DFT-r2SCAN gives CaMgSe2 in #166 a field gradient Vzz (Ca) of -0.28 ×10²¹ V/m², a field gradient's asymmetry (Ca) of 0.00, a quadrupole coupling size (Ca) of 0.274 MHz, a highest NQR line (Ca) of 0.059 MHz, a field gradient Vzz (Mg) of 0.143 ×10²¹ V/m² and a field gradient's asymmetry (Mg) of 0.00.
DFT-PBEsol predicts that Ti4PbSn in #187 (remark: doubtful: two programs disagree under PBEsol) has a refractive index at 193 nm of 1.488.